{"formula": "Hf2Zr2In", "sg": "I4/mmm", "xc": "r2SCAN", "total magnetization per formula unit [Bohr magnetons]": 0.00}
{"formula": "Li3BN2", "sg": "P42/mnm", "xc": "r2SCAN", "total magnetization per formula unit [Bohr magnetons]": 0.00}
{"formula": "silicon difluoride (SiF2)", "sg": "No. 62", "xc": "r²SCAN+rVV10", "total magnetization per formula unit [Bohr magnetons]": 0.00}
{"formula": "Ba4Cu7Sn19", "sg": "I-43m", "xc": "r²SCAN+rVV10", "total magnetization per formula unit [Bohr magnetons]": 0.00}
{"formula": "MoMnC", "sg": "No. 43", "xc": "PBEsol", "total magnetization per formula unit [Bohr magnetons]": 0.00}
{"formula": "tin disulfide (SnS2)", "sg": "No. 72", "xc": "r²SCAN+rVV10", "total magnetization per formula unit [Bohr magnetons]": 0.00}
{"formula": "Lu4S5", "sg": "No. 87", "xc": "r2SCAN", "total magnetization per formula unit [Bohr magnetons]": 0.00}
{"formula": "Os3O6Br4", "sg": "No. 47", "xc": "r²SCAN+rVV10", "remark": "the magnetic order is undecided", "total magnetization per formula unit [Bohr magnetons]": 0.96}
{"formula": "Ag4Cr5S10", "sg": "No. 12", "xc": "r²SCAN+rVV10", "total magnetization per formula unit [Bohr magnetons]": 14.00}
{"formula": "PtNi4", "sg": "No. 71", "xc": "BEEF-vdW", "remark": "another spin order may be lower", "total magnetization per formula unit [Bohr magnetons]": 2.92}
{"formula": "Ti2MnFe", "sg": "No. 225", "xc": "PBEsol", "total magnetization per formula unit [Bohr magnetons]": 0.41}
{"formula": "Ra2YInO5", "sg": "No. 46", "xc": "PBEsol", "total magnetization per formula unit [Bohr magnetons]": 0.00}
{"formula": "C12H36Br2P4Tc", "sg": "I-42m", "xc": "PBEsol", "remark": "another spin order may be lower", "total magnetization per formula unit [Bohr magnetons]": 1.00}
{"formula": "NaFe4Al8", "sg": "No. 139", "xc": "r2SCAN", "total magnetization per formula unit [Bohr magnetons]": 7.92}
{"formula": "PoSe2", "sg": "C2/m", "xc": "r²SCAN+D4", "total magnetization per formula unit [Bohr magnetons]": 0.00}
{"formula": "SrMg5Bi4", "sg": "P-3m1", "xc": "r²SCAN+rVV10", "total magnetization per formula unit [Bohr magnetons]": 0.00}
{"formula": "NbS2Br2", "sg": "No. 12", "xc": "HSEsol", "total magnetization per formula unit [Bohr magnetons]": 0.00}
{"formula": "Sr5V3O13", "sg": "No. 176", "xc": "r2SCAN", "total magnetization per formula unit [Bohr magnetons]": 0.00}
{"formula": "Zn4ReN5", "sg": "No. 82", "xc": "HSE06", "total magnetization per formula unit [Bohr magnetons]": 0.00}
{"formula": "LaSbTe3", "sg": "No. 62", "xc": "r²SCAN+rVV10", "total magnetization per formula unit [Bohr magnetons]": 0.00}
{"formula": "CsCrAs2S7", "sg": "No. 5", "xc": "PBEsol+SOC", "remark": "not the ground state", "total magnetization per formula unit [Bohr magnetons]": 3.00}
{"formula": "Cs2TcO3F3", "sg": "No. 160", "xc": "r2SCAN", "total magnetization per formula unit [Bohr magnetons]": 0.00}
{"formula": "Hg3TeSe2", "sg": "No. 44", "xc": "r2SCAN", "total magnetization per formula unit [Bohr magnetons]": 0.00}
{"formula": "CdMnSSe", "sg": "Pmm2", "xc": "PBEsol", "remark": "another spin order may be lower", "total magnetization per formula unit [Bohr magnetons]": 4.99}
{"formula": "KGeCl2F", "sg": "No. 11", "xc": "r²SCAN+rVV10", "total magnetization per formula unit [Bohr magnetons]": 0.00}
{"formula": "La2RhAuSn2", "sg": "P21/m", "xc": "r2SCAN", "total magnetization per formula unit [Bohr magnetons]": 0.00}
{"formula": "Y7Sc4AlN12", "sg": "No. 6", "xc": "r²SCANh", "total magnetization per formula unit [Bohr magnetons]": 0.00}
{"formula": "KZnI", "sg": "No. 129", "xc": "HSE06", "total magnetization per formula unit [Bohr magnetons]": 0.00}
{"formula": "CrZr2NbN4", "sg": "No. 119", "xc": "PBEsol", "remark": "another spin order may be lower", "total magnetization per formula unit [Bohr magnetons]": 2.91}
{"formula": "Ni3In", "sg": "No. 194", "xc": "HSE06", "remark": "other calculations of this phase find no net moment", "total magnetization per formula unit [Bohr magnetons]": 1.72}
{"formula": "NaNiSn", "sg": "No. 62", "xc": "r2SCAN", "total magnetization per formula unit [Bohr magnetons]": 0.00}
{"formula": "Rb15Ga(BF4)Br15", "sg": "No. 160", "xc": "r²SCAN+rVV10", "total magnetization per formula unit [Bohr magnetons]": 0.00}